First-principles data

TlPbCo2Cl8 (space group R-3) was studied in r2SCAN+U+rVV10, where its hull distance equals 130 meV per atom, its DOS(E$_{F}$) equals 0.34 per eV per atom, its band-structure Sommerfeld coefficient γ$_{band}$ equals 9.6 mJ/(mol K²), its mass density equals 4.29 g/cc and its formation energy per atom including spin-orbit coupling equals -0.951 eV/atom.